Calculated properties

compound	symmetry	case	functional	result	lab value
Dy3FeGaS7	P6_3	-	DFT-r2SCAN	vibrational entropy S_vib at T = 50 K 42 J/(mol K); vibrational entropy S_vib at T = 100 K 126 J/(mol K); vibrational entropy S_vib at T = 200 K 272 J/(mol K); vibrational entropy S_vib at T = 298 K 378 J/(mol K); vibrational entropy S_vib at T = 600 K 577 J/(mol K); vibrational entropy S_vib at T = 1000 K 728 J/(mol K)	-
TiAl3-type TaNi3	-	-	PBEsol+DMFT	electronic specific heat coefficient 3.972 mJ/(mol K²)	-
Ba3Nb2TiO9	P-3m1	P = 5 GPa	PBEsol+DMFT	electronic specific heat coefficient 14.06 mJ/(mol K²)	-
ZrPdHg2	P4/mmm	-	PBEsol+DMFT	electronic specific heat coefficient 8.500 mJ/(mol K²)	-
TiPd3Al	Cmcm	-	DFT-r2SCAN	distance to the convex hull 0.0 meV atom⁻¹; energy of cohesion 4.88 eV atom⁻¹; D(E_F) 0.54 per eV per atom; unrenormalized Sommerfeld coefficient γ_0 6.40 mJ/(mol K²); crystallographic density D_x 8.82 g cm⁻³	-
Ta2VTe6	C2/m	-	r2SCAN+rVV10	distance to the convex hull 32 meV atom⁻¹; energy of cohesion 4.51 eV atom⁻¹; D(E_F) 0.26 per eV per atom; unrenormalized Sommerfeld coefficient γ_0 5.49 mJ/(mol K²); crystallographic density D_x 7.76 g cm⁻³; ΔH_f (incl. SOC) -0.434 eV atom⁻¹	-
Ni15Ti4O24	P-3m1	-	harmonic phonons (r2SCAN+U, with PBEsol+U's Born charges)	S_vib (298 K, r2SCAN+U) 740 J/(mol K); r2SCAN+U harmonic constant-volume heat capacity at 298 K 817 J/(mol K); r2SCAN+U frequency of the lowest cell-doubling zone-boundary phonon (imaginary modes listed as negative) 41 cm-1; r2SCAN+U top-to-bottom frequency ratio of the first phonon gap (1 if gapless) 1.02; highest zone-centre mode frequency from r²SCAN+U, neglecting LO–TO splitting 792 cm-1; largest imaginary phonon frequency (r2SCAN+U, reported as negative, 0 if none) 0 cm-1	-
CuAlO2	C2/m	-	DFT-PBEsol	linear CTE α_avg (300 K) 6.370 ×10⁻⁶ K⁻¹; Grüneisen parameter at 300 K 1.121; Cp (300 K) 71.40 J/(mol K); absolute entropy at 298.15 K 65.60 J/(mol K)	CuAlO2 (R-3m): standard entropy 67 J/(mol K) (298 K); CuAlO2 (delafossite, R-3m): linear thermal expansion coefficient 4.1 10⁻⁶/K (along c, 298 to 1273 K)
SrTl	Pm-3m	-	DFT-PBEsol	linear CTE α_avg (300 K) 20.93 ×10⁻⁶ K⁻¹; Grüneisen parameter at 300 K 1.469; Cp (300 K) 51.56 J/(mol K); absolute entropy at 298.15 K 109.72 J/(mol K)	-
BiBO3	P21/c	-	DFT-r2SCAN	constant-volume heat capacity at 50 K 21.5 J/(mol K); constant-volume heat capacity at 100 K 43.5 J/(mol K); constant-volume heat capacity at 200 K 68.5 J/(mol K); constant-volume heat capacity at 298 K 84.0 J/(mol K); constant-volume heat capacity at 600 K 107.5 J/(mol K); constant-volume heat capacity at 1000 K 117.5 J/(mol K)	-
Sc3TiFe8	R3m	-	DFT-r2SCAN	distance to the convex hull 0.0 meV atom⁻¹; energy of cohesion 4.70 eV atom⁻¹; D(E_F) 0.25 per eV per atom; unrenormalized Sommerfeld coefficient γ_0 7.0 mJ/(mol K²); crystallographic density D_x 6.11 g cm⁻³	-
Ti5PdZn4	Pmmm	-	DFT-r2SCAN	distance to the convex hull 16 meV atom⁻¹; energy of cohesion 3.66 eV atom⁻¹; D(E_F) 0.57 per eV per atom; unrenormalized Sommerfeld coefficient γ_0 13.4 mJ/(mol K²); crystallographic density D_x 6.56 g cm⁻³	-
ZrTiAu8	P4/m	-	PBEsol+DMFT	electronic specific heat coefficient 12.05 mJ/(mol K²)	-
NiS2	P6_3mc	under uniaxial strain of -3.6% in the [11-20] direction	PBEsol+DMFT	electronic specific heat coefficient 3.081 mJ/(mol K²)	-
CSi11	Pmm2	-	PET-OMAD-S (machine-learned potential)	lowest zone-centre optic mode frequency (negative when imaginary) 98.32 cm-1; linear CTE α_avg (300 K) 1.694 ×10⁻⁶ K⁻¹; Grüneisen parameter at 300 K 0.277; Cp (300 K) 233.4 J/(mol K); absolute entropy at 298.15 K 232.0 J/(mol K)	-
MgVN2	P6_3/mmc	-	PBEsol+DMFT	electronic specific heat coefficient 13.520 mJ/(mol K²)	-